Computed values

Formula	Symmetry	System	observed	Method	Result
NbAgRb₂S₄ (001) surface	Fddd	Rb-terminated, with 2 S beneath	-	r2SCAN+rVV10	directionally averaged tensile surface stress 0.1 N/m
SrAgBiS3	P21/m	-	-	r2SCAN+rVV10	conduction-band density-of-states effective mass 0.87 m_0; effective density of states in the conduction band at 300 K 2e+19 cm⁻³; energy separation between the two lowest conduction bands 0.45 eV; hole effective mass 1.4 m_0; valence-band density-of-states effective mass 3.5 m_0; effective valence band density of states (300 K) 1.7e+20 cm⁻³
CsGdCu2P2	P-3m1	-	-	DFT-r2SCAN	magnetization 0.62 T; degree of spin polarisation at the Fermi energy 28 %
IrAsSe	P213	-	IrAsSe (pyrite type, Pa-3): density 10.97 g/cm³ (298 K, X-ray density)	DFT-HSE06	ρ 10.97 g/cm^3; average nearest-neighbor distance 2.431 Å; a-axis length 5.940 Å; Se–neighbour distance averaged over the 4 closest atoms 2.481 Å
NbK₂O₃F	I4mm	-	-	DFT-r2SCAN	per-atom electron population of the occupied F(2p) states 5.7; F 2p-band center vs. VBM (occupied states) -3.33 eV
Mg₇Ba₃Ge₄	C2/m	-	-	DFT-r2SCAN	shear modulus G 28.1 GPa; modulus of elasticity in tension 68.1 GPa; Poisson's ratio (μ) 0.21; ρ 3.96 g/cm^3; B 38.2 GPa; universal anisotropy index A^U 0.97
PdNi₃Cs₂F₁₂	R3̄m	-	-	r2SCAN+U	conduction-band density-of-states effective mass 13 m_0; effective density of states in the conduction band at 300 K 1.2e+21 cm⁻³; CB1–CB2 separation within the CBM spin channel 0.00 eV; energy offset to the CBM of the other spin channel 0.02 eV; hole effective mass 3.0 m_0; valence-band density-of-states effective mass 3.2 m_0
Sn₇Au₂Sr₃	P2/m	-	-	DFT-r2SCAN	mean net atomic charge of Sr from Bader analysis 1.39 e; mean net atomic charge of Au from Bader analysis -1.14 e; mean net atomic charge of Sn from Bader analysis -0.27 e
TlCsF₃	Fm3̄m	-	-	DFT-r2SCAN	per-atom electron population of the occupied F(2p) states 5.7; F 2p-band center vs. VBM (occupied states) -3.07 eV
Ag2TeS	Cm	-	-	r2SCAN+rVV10	formation energy from the elements -0.03 eV per atom
Al₂InPt₉	P4/mmm	-	-	DFT-r2SCAN	shear modulus G 82.8 GPa; modulus of elasticity in tension 222 GPa; Poisson's ratio (μ) 0.34; ρ 17.5 g/cm^3; B 236 GPa; universal anisotropy index A^U 0.32
CsNiC₂N₂Br	I4/mmm	-	-	DFT-r2SCAN	separation of the two highest valence bands in the VBM spin channel 0.19 eV
Al₄Cu₃W	Cmmm	-	-	DFT-r2SCAN	formation energy from the elements -0.15 eV per atom
hexagonal Li3P	P63/mmc	-	-	HSE06 + SOC	a-axis electrical conductivity per relaxation time σ/τ of the undoped material at 900 K 0.0031 ×10¹⁸ per Ω m s; intrinsic c-axis conductivity normalised by the relaxation time τ at 900 K 0.0033 ×10¹⁸ per Ω m s
VAg₃KTe₄	R3m	-	-	r2SCAN+rVV10	V-projected spin moment magnitude from a calculation with spin-orbit coupling 1.45 μ_B; net spin magnetisation including spin-orbit coupling 1.03 μB per formula unit
Ga₂Ca₈Si	C2/m	-	-	DFT-r2SCAN	N(E) within ~0.4 eV of E_F 0.523 states/eV per atom
Al₂Mg₂Ca₃Li₂N₆ (102̄) surface	P2₁/c	-	-	r2SCAN+rVV10	surface ionization potential (IP) 3.44 eV
SnBeK₂Cl₆	R3	-	-	DFT-HSE06	calculated minimum direct band gap 5.10 eV; calculated band-gap energy (incl. SOC) 4.95 eV; calculated smallest direct gap including spin–orbit coupling (SOC) 5.04 eV
NiV₅	Cmmm	under 4.5 GPa	-	MEAM (force field)	average volume per atom 12.9 Å³/atom
GeSb₄Se₇	P3̄m1	-	-	r2SCAN shifted to the HSE06 gap + SOC	long-wavelength refractive index 5.19; high-frequency dielectric constant 27.0; real part of the complex refractive index at 589 nm 5.56; zero-frequency electronic birefringence Δn(0) 0.433; birefringence at 589 nm 0.884; energy at which direct absorption first reaches 1 per micrometre 0.60 eV
Cs3Au6Tl5	Immm	-	-	r2SCAN, for the best-conducting or the mean polarisation	E_pl of the lowest plasmon mode (best-conducting or average polarization) 6.98 eV
AuNi₃Fe₂	P4/mmm	-	-	rev-vdW-DF2	total magnetic moment per atom 1.16 μB per atom
Pd₂BaSi₄	I4/mmm	-	-	DFT-r2SCAN	average QTAIM atomic volume of Ba 26.7 Å^3; average QTAIM atomic volume of Pd 23.6 Å^3; average QTAIM atomic volume of Si 18.8 Å^3
ScZrAu2	Pm	-	-	DFT-r2SCAN	reflectance at a wavelength of 450 nm 44 %; reflectance at a wavelength of 550 nm 52 %; reflectance at a wavelength of 633 nm 54 %; reflectance at a wavelength of 650 nm 54 %